Calculated properties

r²SCAN+rVV10 predicts that Cs1 Pb1 Sb1 (space group C2/m, monoclinic) has a cell volume of 498.4 Å³ and a number of formula units Z of 4.
r²SCAN gives BaCu5Si2 (space group Immm) a unit cell volume of 276.8 Å³, a number of formula units Z of 2 and a volume per atom of 17.30 Å³.
r²SCAN predicts that Au4 Ca3 Sn2 (space group C2/m, monoclinic) has a volume of the unit cell of 425.3 Å³ and a number of formula units Z of 2.
PBE predicts that K1 Na2 Te3 (space group P-62m, hexagonal) has a unit-cell volume of 436.9 Å³ and a number of formula units Z of 2.
PET-OMat-S (machine-learned potential) predicts that C2 Zn1 Zr3 (space group P6_3/mmc, hexagonal) has a cell volume V (Z = 2) of 189.4 Å³.
LAK gives Ge1 Mo1 Si1 (space group P3_212, trigonal) a cell volume V (Z = 3) of 130.2 Å³.
r²SCAN gives Na3CaSi8 (space group P-4m2) a volume of the conventional unit cell (Z = 1) of 237.8 Å³.
Stillinger-Weber (force field) gives ordered Cd0.75Hg0.25Se (space group Pm, monoclinic) a volume of the unit cell (8 atoms) of 222.4 Å³.
r²SCAN gives Si1 Ti2 Zn5 (space group Pbam, orthorhombic) a unit cell volume (16 atoms) of 228.3 Å³ and a volume per atom of 14.27 Å³.
r²SCAN gives Hf3 N4 W1 (space group Cmmm, orthorhombic) a cell volume V (16 atoms) of 179.3 Å³.
r²SCAN gives Ge5 Sn1 (space group P2_1, monoclinic) a unit cell volume (Z = 2) of 270.3 Å³.
PBEsol predicts that Ag1 Bi1 Ca2 Se4 (space group P2/m, monoclinic) has a volume of the conventional unit cell (8 atoms) of 199.5 Å³ and a volume per atom of 24.93 Å³.
r²SCANh predicts that palmierite-type Ba3Nb2O8 (space group R-3m, rhombohedral) has a unit cell volume (hexagonal axes, 39 atoms) of 677.0 Å³.
PET-OMat-S (machine-learned potential) predicts that CaMg2Bi2 (space group P-3m1) has a unit cell volume of 154.3 Å³ and a number of formula units Z of 1.
r²SCAN+rVV10 predicts that Bi1 F7 Zn1 (space group Imma, orthorhombic) has a conventional cell volume (36 atoms) of 559.4 Å³ and a volume per atom of 15.54 Å³.
PBE predicts that B2 Ru1 Ta2 (space group P4/mbm, tetragonal) has a cell volume V of 119.2 Å³ and a number of atoms in the cell of 10.